Ba2HgO2Cl2 (C2/m), in the Sr2HgO2Cl2 lattice | r2SCAN+D3(BJ) | theoretical electronic band gap: 4.3 eV
AuPClF3 (Pnma) | r2SCAN+rVV10 | theoretical electronic band gap: 3.5 eV
Pb2PoTe (P4/mmm) | HSE06 hybrid DFT (remark: without spin-orbit coupling) | theoretical electronic band gap: 0.7 eV
YHfNO2 (I2_12_12_1), in the ScHfNO2 lattice | HSE06 hybrid DFT | theoretical electronic band gap: 3.5 eV
FePt2 (I4/mmm) | HSE12s | theoretical electronic band gap: 0.0 eV
Sc2Ge2Te5 (P-3m1) | G0W0 with spin-orbit coupling | theoretical electronic band gap: 0.9 eV
InGaAs2 (Cm) | r2SCAN meta-GGA | theoretical electronic band gap: 0.4 eV; vs measured: Ga0.5In0.5As (alloy): band gap 0.8 eV (polycrystal, 100 K, direct, n = 5e16 to 2.5e18 cm-3, photoconductivity)
Al3C (P1) | r2SCAN meta-GGA | theoretical electronic band gap: 0.0 eV
Sc4SeS5 (C2/m) | r2SCAN+rVV10 | theoretical electronic band gap: 0.3 eV
BaTi12S16 (Cm) | HSE06 hybrid DFT | theoretical electronic band gap: 0.0 eV
bcc SF6 (Im-3m), at 8 GPa | GW (G₀W₀@HSE06) | theoretical electronic band gap: 13.5 eV
CaYNiO4 (I4mm) | HSE06 hybrid DFT | theoretical electronic band gap: 0.0 eV
15R-SiC (R3m) | revPBE0 | theoretical electronic band gap: 3.6 eV; vs measured: band gap 3.0 eV (15R, indirect)
Ca2Nb2O7 (P2_1) | HSE06 hybrid DFT | theoretical electronic band gap: 4.6 eV; vs measured: Ca2Nb2O7 (phase not stated): band gap 4.3 eV (powder)
InGaBAs3 (Cm), on the lattice of InGaBP3 | HSE06 hybrid DFT | theoretical electronic band gap: 0.8 eV
Li2PbGeSe2S2 (C2) | HSE06 hybrid DFT | theoretical electronic band gap: 2.5 eV